With r2SCAN+U, we obtain for Tl2HgNpI6 (R3) a ⟨q_Bader⟩(Tl) of 0.64 e, a ⟨q_Bader⟩(Hg) of 0.00 e, a ⟨q_Bader⟩(Np) of 1.94 e and a ⟨q_Bader⟩(I) of -0.54 e.
Calculations on ZrPd12In3 (P4/mmm, #123) with r2SCAN yield an unscreened Drude plasma energy of 3.64 eV, a minimum unscreened plasma energy over polarizations of 2.35 eV, a −Re(ε)/Im(ε) at a wavelength of 633 nm of 0.11, a solar absorptance αs (opaque) of 39 %, a VLT (10 nm film) of 16 % and a bandwidth of hyperbolic dispersion of 0.00 eV.